Calculated properties

Crystal  Space group  Method  Remark  Result
MoS2  R-3m  r2SCAN+rVV10  -  volume of the conventional unit cell (hexagonal axes) 161.5 Å³; number of atoms in the cell 9
YZnIn  Imm2, No. 44  DFT-r2SCAN  -  unit-cell volume 272.5 Å³; number of atoms in the cell 12; volume per atom 22.71 Å³
Lu2Ni6B  Fm-3m, No. 225  DFT-PBE  -  conventional cell volume (Z = 4) 466.6 Å³
ordered LiBa0.5Ca0.5P  P-3m1, No. 164  DFT-r2SCAN  -  unit-cell volume (6 atoms) 132.5 Å³
vanadium mononitride  Fm-3m, No. 225  DFT-r2SCAN  -  unit cell volume (8 atoms) 69.49 Å³
RaPdPb  P2_13, No. 198  r2SCAN+rVV10  -  volume of the conventional unit cell 392.5 Å³; number of formula units Z 4; volume per atom 32.71 Å³
barium aluminum tantalate  Fm-3m, No. 225  DFT (LDA)  -  volume of the unit cell 490.4 Å³; number of formula units Z 4
tin  R-3, No. 148  DFT-PBE  -  unit cell volume (hexagonal axes, 24 atoms) 771.8 Å³
Ca2MgAu2  Immm  BEEF-vdW  -  volume of the conventional unit cell (10 atoms) 257.8 Å³
CaLa2Te3  P-3m1, No. 164  PET-OMAD-S (machine-learned potential)  -  unit cell volume 193.8 Å³; number of formula units Z 1
B3P2Sb  P3m1  DFT-r2SCAN  -  conventional cell volume 165.1 Å³; number of atoms in the cell 12
Sc5P4Sb  R-3m, No. 166  DFT-r2SCAN  -  unit cell volume (hexagonal axes) 601.0 Å³; number of formula units Z 3
TlInZrBr6  R3, No. 146  optB88-vdW  -  volume of the unit cell (hexagonal axes, Z = 3) 873.5 Å³
LiAsSe2  C2/m, No. 12  PET-OMAD-S (machine-learned potential)  -  unit-cell volume (Z = 4) 331.5 Å³
CuInSnTe2Se2  P1, No. 1  DFT-PBEsol  -  unit cell volume (7 atoms) 201.0 Å³
K4Bi2H  P4_2/mbc, No. 135  DFT-r2SCAN  -  cell volume V 1029 Å³; number of atoms in the cell 28; volume per atom 36.74 Å³
Zn6SSeTe4  P3m1, No. 156  DFT-PBEsol  -  cell volume V (Z = 1) 305.8 Å³
Mg6GeZnSe8  C2/m  DFT (LDA)  -  conventional cell volume 642.2 Å³; number of formula units Z 2
Ir5Pt  Cmmm, No. 65  PET-OMat-S (machine-learned potential)  -  cell volume (Z = 2) 176.2 Å³; volume per atom 14.69 Å³
strontium tungstate  Cmc2_1, No. 36  DFT-PBEsol  -  volume of the unit cell (24 atoms) 320.4 Å³
ZnSb2O6  P42/mnm  DFT-PBE  -  cell volume V (18 atoms) 212.8 Å³; volume per atom 11.82 Å³
LiInS2  Pmmm  DFT-PBE  -  unit cell volume (4 atoms) 101.1 Å³; volume per atom 25.28 Å³
YWN3  C2/m, No. 12  SevenNet-0 (machine-learned potential)  doubtful: it relaxed to a cell whose proportions differ from the given one's by over 8%  unit cell volume (20 atoms) 289.8 Å³
La2S2Te  Immm, No. 71  PET-OMAD-S (machine-learned potential)  -  unit cell volume (Z = 2) 352.8 Å³